First-principles data

formula, space group, case, method, theoretical VBM–CBM gap [eV]
FeNi6Rh2, C2/m, -, HSE, 0.00
tavorite-type CrFLiO4P, -, -, HSE, 4.28
B11 TiAg, P4/nmm, "+2.4% uniaxial strain along [110], other dimensions held", HISS, 0.00
MoPt2, #71, at 12 GPa, TM, 0.00
RhZn16Zr2, #160, -, r²SCAN, 0.00
arsenic sulfoiodide, #2, -, DFT-LDA, 1.31
Gd2O4SiTe, #57, -, HSE, 2.82
AgCuHg5, #44, at the lattice parameters of AgAu5Cu, GGA-PBEsol, 0.00